Calculated properties

Ca₂YFe₄Cu₂Ge₆ in I4/mmm | r²SCAN | compression modulus 91 GPa
RbCu(OH)₄ in Amm2 | r2SCAN+rVV10 | compression modulus 34 GPa